Simulation summary

r²SCAN gives SrPdPtO6 [P312] a magnetic moment of 0.00 μB/atom. r²SCAN+U gives Mg7Mo2O10 [C2] a magnetic moment of 0.00 μB/atom. GGA-PBEsol gives Li2NiBr5 [Cm] a magnetic moment of 0.00 μB/atom. HSE predicts that Ti2PdAl3 [R-3m] (same cell size and shape as Zr2PdAl3) has a magnetic moment of 0.47 μB/atom. HSE gives H4NiO2I2 [Pmna] (under an applied pressure of 2.5 GPa) a magnetic moment of 0.22 μB/atom. r²SCAN+rVV10 predicts that Sr2SnWO6 [P2_1] has a magnetic moment of 0.00 μB/atom. r²SCAN gives MnGeO3 [P6_3/mmc] a magnetic moment of 0.00 μB/atom. TASK gives LaNiO6Br [P312] (collinear up-up-down state) a magnetic moment of 0.07 μB/atom. B3LYP predicts that C15 CePt2 has a magnetic moment of 0.35 μB/atom. r²SCAN predicts that K2O [P6_3/mmc] has a magnetic moment of 0.00 μB/atom. r²SCAN0 predicts that GaSnTaO6 [P4_2nm] has a magnetic moment of 0.00 μB/atom. r²SCAN+rVV10 predicts that Sr2B6O11 [P2/c] has a magnetic moment of 0.00 μB/atom.